First-principles data

According to DFT (r2SCAN), CaZnSi (Cmcm) has a conventional cell volume of 252.6 Å³ and a number of formula units Z of 4.
According to DFT-PBEsol, PtAl3 (R-3m) has a unit cell volume (hexagonal axes) of 187.0 Å³, a number of atoms in the cell of 12 and a volume per atom of 15.58 Å³.
According to DFT-PBEsol, CdSiN2 (I-42d) has a unit-cell volume (Z = 4) of 188.2 Å³ and a volume per atom of 11.77 Å³.
At the r²SCAN+D4 level, Yb2Te5O13 (P-1) shows a volume of the unit cell of 596.0 Å³ and a number of formula units Z of 2.
According to DFT-PBEsol, La2ReO5 (I4/m) has a unit cell volume (32 atoms) of 471.4 Å³ and a volume per atom of 14.73 Å³.
According to DFT (r2SCAN), CsCd4P3 (P4/mmm) has a unit cell volume of 211.0 Å³, a number of formula units Z of 1 and a volume per atom of 26.37 Å³.
At the DFT (LDA) level, SnO2 (P3221) shows a unit-cell volume (Z = 3) of 130.5 Å³ and a volume per atom of 14.50 Å³.
At the PET-OMAD-S (machine-learned potential) level, CaZn5O6 (C222) shows a volume of the unit cell (24 atoms) of 300.5 Å³.
At the DFT (r2SCAN) level, Zr4CoPd (P4/mcc) shows a cell volume V of 230.6 Å³ and a number of formula units Z of 2.
According to PBE+D3(BJ), W4S5Se3 (Cm) has a volume of the unit cell of 439.1 Å³ and a number of atoms in the cell of 24.
At the PET-OMAD-S (machine-learned potential) level, V2RhC (R3m) shows a volume of the unit cell (hexagonal axes) of 133.7 Å³ and a number of atoms in the cell of 12.
According to GFN1-xTB (tight binding), Ga4SbP3 (P-43m) has a volume of the unit cell (8 atoms) of 191.4 Å³.
According to PET-OMat-S (machine-learned potential), YCo4Al8 (I4/mmm) has a unit cell volume of 370.8 Å³ and a number of formula units Z of 2.
At the DFT (r2SCAN) level, Na2W5O16 (Fmm2) shows a unit cell volume (Z = 4) of 1177 Å³.
According to r²SCAN+U, Sc2Mo3O12 (Pbcn) has a volume of the conventional unit cell of 1236 Å³ and a number of formula units Z of 4.
According to PET-MAD-S 1.6 (machine-learned potential), MgHg4Te5 (I-4m2) has a unit cell volume of 703.2 Å³ and a number of atoms in the cell of 20.
At the DFT-PBE level, cubic CsPbCl3 (Pm-3m) shows a volume of the unit cell (5 atoms) of 188.2 Å³.
At the vdW-DF-C09 level, Ag9In5 (P3m1) shows a unit-cell volume (14 atoms) of 278.9 Å³.
According to PBEsol+SOC, Rh2TiGe (Fm-3m) has a volume of the conventional unit cell (16 atoms) of 224.4 Å³ and a volume per atom of 14.02 Å³.
According to r²SCAN+rVV10, ZrGeTe (P4/nmm) has a conventional cell volume of 137.0 Å³, a number of formula units Z of 2 and a volume per atom of 22.83 Å³.
According to DFT (r2SCAN), SrSbN (P21/m) has a unit cell volume (Z = 2) of 144.6 Å³ and a volume per atom of 24.11 Å³.
At the DFT (LDA) level, RbMnSe2 (I-4m2) shows a volume of the unit cell (Z = 2) of 203.3 Å³.
According to r²SCAN+rVV10, MgAuBi (F-43m) has a conventional cell volume of 289.4 Å³ and a number of formula units Z of 4.
According to SevenNet-0 (machine-learned potential), Cu3Fe7Ni2Pd2 (P4mm) has a unit cell volume of 171.3 Å³ and a number of formula units Z of 1.
According to DFT (r2SCAN), AgZn3GaS5 (P1) has a unit-cell volume (20 atoms) of 407.2 Å³ and a volume per atom of 20.36 Å³.
At the AM05 level, Mn2B (I4/mcm) shows a unit cell volume of 101.5 Å³ and a number of atoms in the cell of 12.
At the DFT (r2SCAN) level, Pt2Cu5 (C2/m) shows a unit-cell volume of 178.1 Å³ and a number of atoms in the cell of 14.
According to r²SCAN+rVV10, InSnS2Cl (Pnma) has a unit cell volume of 484.4 Å³, a number of formula units Z of 4 and a volume per atom of 24.22 Å³.
According to DFT (r2SCAN), SnGe5Si (R-3m) has a unit-cell volume (hexagonal axes, Z = 6) of 1013 Å³.
At the DFT (r2SCAN) level, Ca8Zn2Ga (C2/m) shows a unit cell volume of 696.5 Å³, a number of formula units Z of 2 and a volume per atom of 31.66 Å³.
At the DFT (r2SCAN) level, Cs2AgScI6 (I4/m) shows a unit cell volume (20 atoms) of 831.0 Å³ and a volume per atom of 41.55 Å³.
At the DFT (r2SCAN) level, Zr4TiAl3 (Pmma) shows a cell volume V (Z = 2) of 314.7 Å³.